First-principles data

r2SCAN predicts that Y₂MgPt₄Al₃ (#115) has a volume of the unit cell of 185.4 Å³, a number of formula units Z of 1 and a volume per atom of 18.54 Å³.

r2SCAN predicts that MnBe₄Al (#216) has a unit-cell volume of 229.4 Å³ and a number of atoms in the cell of 24.

r2SCAN gives TaNbMo₂ (#225) a unit-cell volume of 266.4 Å³ and a number of formula units Z of 4.

HSE06 predicts that TiIrGe (#216) has a conventional cell volume of 206.2 Å³ and a number of formula units Z of 4.

PBE gives Cs2LuCl5 (Cmcm) a unit cell volume of 1254 Å³, a number of formula units Z of 4 and a volume per atom of 39.20 Å³.

r2SCAN predicts that Mg₂Zr₂Mn (#139) has a cell volume (10 atoms) of 203.8 Å³.

r2SCAN predicts that LiOsO3 (R-3c) has a cell volume V (hexagonal axes, Z = 6) of 293.1 Å³ and a volume per atom of 9.770 Å³.

optB88-vdW predicts that HfTiN2BrCl (Pm) has a volume of the conventional unit cell of 227.1 Å³ and a number of formula units Z of 2.

r2SCAN+rVV10 gives Ba₅SiO₄Cl₆ (#15) a unit cell volume (Z = 4) of 1560 Å³.

PET-OMat-S (machine-learned potential) gives Cu2HPSe4 (P1) a cell volume V of 161.9 Å³ and a number of atoms in the cell of 8.

r2SCAN gives NaLu₅C₂O₄ (#65) a cell volume of 320.9 Å³ and a number of atoms in the cell of 24.

HSE06 predicts that TlPS3 (Immm) has a unit-cell volume of 539.0 Å³, a number of atoms in the cell of 20 and a volume per atom of 26.95 Å³.

GFN1-xTB (tight binding) predicts that InGa₆P₇ (#44) has a cell volume V of 638.6 Å³ and a number of formula units Z of 2.

revTPSS predicts that Cs₃As (#185) has a unit cell volume of 1154 Å³, a number of atoms in the cell of 24 and a volume per atom of 48.10 Å³.

LDA predicts that Cs₂FeGeTe₄ (#121) has a cell volume V (Z = 2) of 552.7 Å³.

MACE-MPA-0 (machine-learned potential) gives CdRuNi₂C (#123) a cell volume V of 61.34 Å³, a number of atoms in the cell of 5 and a volume per atom of 12.27 Å³.

PBEsol gives BaMgAsF (#129) a conventional cell volume (Z = 2) of 180.3 Å³.

r2SCAN predicts that RbFeCl₃ (#194) has a unit cell volume of 258.4 Å³ and a number of formula units Z of 2.

r2SCAN+rVV10 gives Sc₃BTe (#221) a unit cell volume (Z = 1) of 98.85 Å³.

MACE-MPA-0 (machine-learned potential) gives LaScTiIr2 (I-4m2) a volume of the unit cell of 213.1 Å³, a number of formula units Z of 2 and a volume per atom of 21.31 Å³.

r2SCAN+rVV10 gives KIO3 (R3c) a unit cell volume (hexagonal axes, 30 atoms) of 513.0 Å³ and a volume per atom of 17.10 Å³.

r2SCAN+rVV10 predicts that Cs₃RbTe₂ (#115) has a volume of the conventional unit cell of 337.7 Å³ and a number of formula units Z of 1.

PBEsol gives Rb₂Li₂ZrSe₄ (#21) a conventional cell volume of 524.9 Å³ and a number of atoms in the cell of 18.

PBE gives HfZrMoN₃ (#156) a cell volume V (12 atoms) of 137.5 Å³.

PET-OMAD-S (machine-learned potential) predicts that HfZrN₂ (#12) has a volume of the conventional unit cell (16 atoms) of 185.1 Å³.

r2SCAN predicts that NaLi2Cl3 (I4/mmm) has a conventional cell volume of 224.9 Å³ and a number of formula units Z of 2.

r2SCAN gives Hf₅TaC₄ (#12) a volume of the conventional unit cell (Z = 2) of 288.6 Å³ and a volume per atom of 14.43 Å³.

MS2 predicts that TiCd2 (P6/mmm) has a volume of the unit cell (3 atoms) of 57.45 Å³.

MEAM (force field) predicts that 4H-Cu has a unit cell volume of 47.20 Å³, a number of atoms in the cell of 4 and a volume per atom of 11.80 Å³.

HISS gives LiAgPbMnCl6 (R3) a volume of the conventional unit cell (hexagonal axes, 30 atoms) of 761.5 Å³ and a volume per atom of 25.38 Å³.

MS0 predicts that Ti₂Pt₂InSb (#122) has a conventional cell volume (Z = 4) of 468.5 Å³.

r2SCAN+U+rVV10 gives AgCu₂PuCl₈ (#2) a unit cell volume (Z = 1) of 292.3 Å³.